First-principles data

DFT (r2SCAN) gives Ba3NF3 in P2_1/m a shear modulus of 20.6 GPa, a Young's modulus of 54.0 GPa, a Poisson ratio of 0.31, a density of 5.02 g/cm³, a hydrostatic bulk modulus of 46.4 GPa and a universal anisotropy index of 0.44.

r2SCAN+U+rVV10 gives RbMoCl6 (rubidium molybdenum chloride) in Cm an elastic constant (C44) of 8.9 GPa, an elastic constant (C55) of 3.2 GPa, an elastic constant (C66) of 8.5 GPa, an elastic constant (C15) of -2.0 GPa, an elastic constant (C25) of 1.3 GPa and an elastic constant (C35) of 0.2 GPa.